First-principles data

* BaPdPt2 (R-3m): DFT (r2SCAN) interband contribution to ε_2 at 3 eV 12, interband contribution to ε_2 at 5 eV 6.3
* AuSnSe (gold tin selenide) (No. 62): r2SCAN+rVV10 unscreened intraband plasma energy 3.54 eV, smallest principal value of unscreened ħω_p 2.37 eV, lowest plasmon excitation energy 14.66 eV, α_s (opaque sample) 46 %, fraction of daylight transmitted by a 10-nm-thick film 24 %, width of the hyperbolic region 0.00 eV
* K4Y3UTe8 (potassium yttrium uranium telluride) (No. 166): r2SCAN+rVV10 saturation magnetic polarisation J_s 0.062 T
* Sr2MnTiO6 (Fm-3m): r2SCAN+U K_0 189 GPa